Computed values

formula	symmetry	functional	E_above_hull [meV atom⁻¹]	cohesive energy per atom [eV per atom]	electronic DOS g(EF) [per eV per atom]	unrenormalised electronic heat capacity coefficient [mJ/(mol K²)]	ρ_calc [g/cm^3]
Nb2Ag	Fmmm, no. 69	r2SCAN	89	5.16	0.63	4.47	9.22